1. Rh2 Ta1 (space group #71), fixed TaPd$_2$ cell: HSE computed band gap 0.00 eV
2. Ba1 In5 Y4 (space group #123): r²SCAN width of hyperbolic range 0.00 eV, mean interband ε2 from 800 to 2500 nm 31